Calculated properties

Compound	Space group	System	Theory	Remark	Result
YAg2Zn2	C2/m	-	DFT (r2SCAN)	-	L* 78; redness (a*) 3; CIELAB b* (+ yellow, − blue) -1; C*ab 3
SrSi7P10	P1, No. 1	free holes	HSE06 + SOC	-	peak relaxation-time-normalized power factor at room temperature 9.2 ×10¹⁰ W/(m K² s); peak relaxation-time-normalized power factor at 600 K 15 ×10¹⁰ W/(m K² s); peak relaxation-time-normalized power factor at 900 K 16 ×10¹⁰ W/(m K² s)
Sc2O2S	P63/mmc	-	DFT (r2SCAN)	without LO-TO splitting	top zone-centre optical mode 624 cm⁻¹
hexagonal C(0001) on a Mg4Ta2O9(0001) substrate	-	-	r2SCAN+rVV10	this method failed a lab check: work of separation	interface separation energy 0.43 J m-2